Calculated properties

1. AgSn8W7O32 (P1): r2SCAN meta-GGA volume of the unit cell 653.8 Å³, number of formula units Z 1
2. rock-salt ZrC (Fm-3m): r2SCAN meta-GGA volume of the unit cell 104.6 Å³, number of atoms in the cell 8, volume per atom 13.08 Å³
3. S1 Sn1 (P4₂/mmc, no. 131): r2SCAN meta-GGA volume of the unit cell 105.3 Å³, number of formula units Z 2
4. CsCl-type CsAu: r²SCAN+rVV10 volume of the unit cell 73.54 Å³, number of atoms in the cell 2
5. H6 Mo2 Ti1 (Immm, no. 71): r2SCAN meta-GGA volume of the unit cell 127.3 Å³, number of formula units Z 2
6. Fe1 Mo2 S4 (C2/c, no. 15): r2SCAN meta-GGA volume of the unit cell (56 atoms) 921.8 Å³, volume per atom 16.46 Å³
7. PbBiSbTe4 (I-4m2): DFT (PBEsol) volume of the unit cell 482.0 Å³, number of atoms in the cell 14
8. In1 Pb1 (P4/mmm, no. 123): SevenNet-0 (machine-learned potential) volume of the unit cell (Z = 1) 59.95 Å³
9. Hf2 P1 (P6̄2m, no. 189): r2SCAN meta-GGA volume of the unit cell 159.3 Å³, number of atoms in the cell 9
10. Ca1 Mn1 Si1 (P4/nmm, no. 129): MACE-MPA-0 (machine-learned potential) (remark: doubtful: it relaxed to a cell whose proportions differ from the given one's by over 8%) volume of the unit cell (6 atoms) 124.5 Å³
11. Al8C4SO3 (R3m): MACE-MPA-0 (machine-learned potential) (remark: doubtful: it relaxed to a cell whose proportions differ from the given one's by over 8%) volume of the unit cell (hexagonal axes, 48 atoms) 689.7 Å³, volume per atom 14.37 Å³
12. K14Cd9Tl21 (P-62m): r2SCAN meta-GGA volume of the unit cell (Z = 1) 1503 Å³
13. C1 Co2 Li1 Rh1 (P4/mmm, no. 123): rSCAN (remark: doubtful) volume of the unit cell (5 atoms) 56.80 Å³
14. Pb1 S1 Se1 Sn1 (Pmm2, no. 25): SevenNet-l3i5 (machine-learned potential) volume of the unit cell (8 atoms) 222.9 Å³, volume per atom 27.87 Å³
15. Al1 Au2 Cu1 Te4 (Fmm2, no. 42): PET-OMat-S (machine-learned potential) volume of the unit cell 937.8 Å³, number of formula units Z 4
16. Hf3 Pt4 (I4/mmm, no. 139): PET-OMAD-S (machine-learned potential) volume of the unit cell (Z = 2) 246.5 Å³
17. Sc2ZnAl (P4/mmm): PET-MAD-S 1.6 (machine-learned potential) volume of the unit cell 75.58 Å³, number of atoms in the cell 4
18. Ag3 C6 Cd1 K1 N6 (P312, no. 149): r2SCAN meta-GGA (remark: doubtful: it relaxed to a cell whose proportions differ from the given one's by over 8%) volume of the unit cell 336.0 Å³, number of formula units Z 1
19. Ge2 Hf1 O8 Sn1 (C2/m, no. 12): r²SCAN-L volume of the unit cell (Z = 2) 262.2 Å³
20. Cs1 Na1 O4 Os1 (I4̄, no. 82): r2SCAN meta-GGA volume of the unit cell (Z = 2) 326.8 Å³
21. Ir1 Mg1 Zr1 (Pnma, no. 62): r2SCAN meta-GGA volume of the unit cell 217.6 Å³, number of atoms in the cell 12
22. Mg1 Sr1 Zn2 (R3m, no. 160): r²SCAN+D3(BJ) volume of the unit cell (hexagonal axes, 12 atoms) 296.9 Å³
23. Al1 Au1 S2 (P4₂/m, no. 84): WC (remark: doubtful: it relaxed to a cell whose proportions differ from the given one's by over 8%) volume of the unit cell (Z = 2) 189.1 Å³
24. Ag1 Ba2 Lu1 O4 (P4/mmm, no. 123): DFT (PBEsol) volume of the unit cell 152.3 Å³, number of atoms in the cell 8